Calculations on tetragonal In1 Ni2 Sb1 Zr2 (space group #122) with DFT (r2SCAN) yield a mean Bader basin volume (Zr) of 15.2 Å³, a mean Bader basin volume (Ni) of 17.2 Å³, a mean Bader basin volume (In) of 23.1 Å³ and a mean Bader basin volume (Sb) of 26.2 Å³.
With DFT (r2SCAN), we obtain for monoclinic Al2 Ba3 Sn4 (space group #12) a mean Bader basin volume (Ba) of 29.9 Å³, a mean Bader basin volume (Al) of 16.9 Å³ and a mean Bader basin volume (Sn) of 42.3 Å³.
Calculations on rhombohedral Al3 La2 Li1 (space group #166) with DFT (r2SCAN) yield a mean Bader basin volume (Li) of 3.7 Å³, a mean Bader basin volume (La) of 25.6 Å³ and a mean Bader basin volume (Al) of 27.0 Å³.
With DFT (r2SCAN), we obtain for Ba2Mg3GaGe4 (space group P-4m2) a mean Bader basin volume (Ba) of 27.8 Å³, a mean Bader basin volume (Mg) of 7.2 Å³, a mean Bader basin volume (Ga) of 21.8 Å³ and a mean Bader basin volume (Ge) of 35.8 Å³.
With DFT (r2SCAN), we obtain for cubic Bi1 Pd2 Sc1 (space group #225) a mean Bader basin volume (Sc) of 11.2 Å³, a mean Bader basin volume (Pd) of 20.5 Å³ and a mean Bader basin volume (Bi) of 23.0 Å³.
Calculations on tetragonal Co2 Fe1 Pt9 (space group #123) with DFT (r2SCAN) yield a mean Bader basin volume (Fe) of 9.4 Å³, a mean Bader basin volume (Co) of 9.8 Å³ and a mean Bader basin volume (Pt) of 16.2 Å³.
Calculations on cubic Ho4 In1 Rh1 (space group #216) with DFT (r2SCAN) yield a mean Bader basin volume (Ho) of 22.0 Å³, a mean Bader basin volume (Rh) of 31.8 Å³ and a mean Bader basin volume (In) of 34.1 Å³.
Calculations on orthorhombic Ge2 Ir3 (space group #63) with DFT (r2SCAN) yield a mean Bader basin volume (Ir) of 17.3 Å³ and a mean Bader basin volume (Ge) of 11.3 Å³.
With DFT (r2SCAN), we obtain for cubic C6 Co1 Mn22 (space group #225) a mean Bader basin volume (Mn) of 10.7 Å³, a mean Bader basin volume (Co) of 12.0 Å³ and a mean Bader basin volume (C) of 9.7 Å³.
Calculations on C10H12ClN3O3S (space group Cc) with r²SCAN+rVV10 yield a mean Bader basin volume (C) of 10.7 Å³, a mean Bader basin volume (H) of 5.0 Å³, a mean Bader basin volume (O) of 16.8 Å³, a mean Bader basin volume (N) of 13.6 Å³, a mean Bader basin volume (S) of 5.8 Å³ and a mean Bader basin volume (Cl) of 34.6 Å³.
Calculations on Cs2NaTbCl6 (space group Fm-3m) with r²SCAN+rVV10 yield a mean Bader basin volume (Cs) of 38.7 Å³, a mean Bader basin volume (Na) of 8.5 Å³, a mean Bader basin volume (Tb) of 15.1 Å³ and a mean Bader basin volume (Cl) of 33.6 Å³.
Calculations on hexagonal ordered MoTe1.5Se0.5 (space group #187) with r²SCAN+rVV10 yield a mean Bader basin volume (Mo) of 15.6 Å³, a mean Bader basin volume (Te) of 29.6 Å³ and a mean Bader basin volume (Se) of 26.0 Å³.
With DFT (r2SCAN), we obtain for tetragonal Au3 Cu1 La2 Si4 (space group #115) a mean Bader basin volume (La) of 21.2 Å³, a mean Bader basin volume (Cu) of 15.0 Å³, a mean Bader basin volume (Au) of 23.7 Å³ and a mean Bader basin volume (Si) of 15.7 Å³.
With r²SCAN+rVV10, we obtain for YBiOS2 (space group P4/nmm) a mean Bader basin volume (Y) of 13.8 Å³, a mean Bader basin volume (Bi) of 22.1 Å³, a mean Bader basin volume (O) of 12.5 Å³ and a mean Bader basin volume (S) of 28.9 Å³.
With r²SCAN+U+rVV10, we obtain for trigonal Cl9 Cr2 Rb1 Tl3 (space group #164) a mean Bader basin volume (Rb) of 27.4 Å³, a mean Bader basin volume (Tl) of 31.4 Å³, a mean Bader basin volume (Cr) of 9.9 Å³ and a mean Bader basin volume (Cl) of 28.3 Å³.
Calculations on monoclinic Ca1 Sn2 Zn2 (space group #11) with DFT (r2SCAN) yield a mean Bader basin volume (Ca) of 16.0 Å³, a mean Bader basin volume (Zn) of 19.4 Å³ and a mean Bader basin volume (Sn) of 30.7 Å³.
Calculations on monoclinic Ca1 Eu1 I4 (space group #10) with r²SCAN+rVV10 yield a mean Bader basin volume (Ca) of 14.7 Å³, a mean Bader basin volume (Eu) of 22.0 Å³ and a mean Bader basin volume (I) of 53.1 Å³.
Calculations on monoclinic C8H10K2N2Zn (space group #15) with r²SCAN+rVV10 yield a mean Bader basin volume (K) of 20.6 Å³, a mean Bader basin volume (Zn) of 12.3 Å³, a mean Bader basin volume (C) of 18.3 Å³, a mean Bader basin volume (N) of 20.6 Å³ and a mean Bader basin volume (H) of 5.4 Å³.
Calculations on orthorhombic Br4 Cs1 Re1 (space group #61) with r²SCAN+rVV10 yield a mean Bader basin volume (Cs) of 37.7 Å³, a mean Bader basin volume (Re) of 17.5 Å³ and a mean Bader basin volume (Br) of 36.3 Å³.
With DFT (r2SCAN), we obtain for orthorhombic Co10 La1 Y1 (space group #47) a mean Bader basin volume (La) of 19.9 Å³, a mean Bader basin volume (Y) of 14.3 Å³ and a mean Bader basin volume (Co) of 13.7 Å³.
With DFT (r2SCAN), we obtain for orthorhombic F3 La1 (space group #62) a mean Bader basin volume (La) of 17.1 Å³ and a mean Bader basin volume (F) of 13.4 Å³.
With DFT (r2SCAN), we obtain for monoclinic Ga2 Ir4 Sr3 (space group #12) a mean Bader basin volume (Sr) of 19.7 Å³, a mean Bader basin volume (Ir) of 27.1 Å³ and a mean Bader basin volume (Ga) of 18.4 Å³.
Calculations on monoclinic S6 Sc1 Y5 (space group #12) with DFT (r2SCAN) yield a mean Bader basin volume (Y) of 15.1 Å³, a mean Bader basin volume (Sc) of 11.5 Å³ and a mean Bader basin volume (S) of 26.6 Å³.
Calculations on orthorhombic B2 Os1 Pu1 (space group #62) with DFT (r2SCAN) yield a mean Bader basin volume (Pu) of 16.9 Å³, a mean Bader basin volume (Os) of 16.9 Å³ and a mean Bader basin volume (B) of 8.2 Å³.